DFT results

Within r²SCAN-L, SrWO3 [Pm-3m] is found to have a cell volume V of 64.02 Å³ and a number of formula units Z of 1. Within r2SCAN, Ca2AlGe3 [Pnma] is found to have a unit cell volume of 548.4 Å³, a number of formula units Z of 4 and a volume per atom of 22.85 Å³.